DFT results

Calculations on Cu4MgP2 (No. 166) with r2SCAN yield a formation energy of -0.21 eV per atom. With PBE, we obtain for ZrU2P3 (No. 139) a formation energy of -1.15 eV per atom. Calculations on BaLuMgO5B (No. 100) with r2SCAN yield a formation energy of -3.15 eV per atom. Calculations on Na3Cs3Se4Cl2 (No. 189) with r2SCAN yield a formation energy of -1.37 eV per atom. Calculations on GaCsOI2 (No. 57) with r2SCAN yield a formation energy of -1.47 eV per atom. Calculations on InK2Cl3 (No. 65) with r2SCAN+rVV10 yield a formation energy of -1.82 eV per atom. With r2SCAN, we obtain for WCa2SrO6 (No. 4) a formation energy of -3.05 eV per atom. Calculations on Ba3SrN2Br2 (Pm) with PET-OMAD-S (machine-learned potential) yield a formation energy of -1.33 eV per atom. Calculations on LiP2 (No. 10) with r2SCAN yield a formation energy of -0.35 eV per atom. With PET-MAD-S 1.6 (machine-learned potential), we obtain for Al2GaScN4 (No. 99) a formation energy of -1.28 eV per atom. With PBE, we obtain for HfRb2As2 (No. 72) a formation energy of -0.66 eV per atom. Calculations on IrNiLi2H6 (No. 225) with r2SCAN yield a formation energy of -0.32 eV per atom. With r2SCAN, we obtain for Fe4NaO2N3 (No. 36) a formation energy of -0.71 eV per atom. Calculations on Zn2Mg2CsP3 (No. 123) with r2SCAN yield a formation energy of -0.60 eV per atom. Calculations on In2Po2Se (No. 9) with r2SCAN+rVV10 yield a formation energy of -0.39 eV per atom. Calculations on PdCs3ClF4 (No. 44) with r2SCAN+rVV10 yield a formation energy of -2.33 eV per atom. With HSE06, we obtain for anti-K2NiF4-type Ca4As2O a formation energy of -1.82 eV per atom. Calculations on La2B3N3 (No. 44) with r2SCAN yield a formation energy of -1.12 eV per atom. With PBE, we obtain for BaGdAuTe3 (Cmcm) a formation energy of -1.27 eV per atom. Calculations on PbTh (No. 225) with r2SCAN+rVV10 yield a formation energy of -0.46 eV per atom. With PBE, we obtain for Mo4HfGe3 (No. 46) a formation energy of -0.23 eV per atom. Calculations on Heusler HfCu2Al (Fm-3m) with PBEsol yield a formation energy of -0.35 eV per atom. With PBEsol, we obtain for CaIn2 (P63/mmc) a formation energy of -0.51 eV per atom. With r2SCAN, we obtain for Ge5As4 (No. 12) a formation energy of -0.03 eV per atom.